DFT results

Calculations on Hg2SeTe (space group R3m) with DFT-HSE06 yield a unit cell volume (hexagonal axes, 24 atoms) of 776.7 Å³.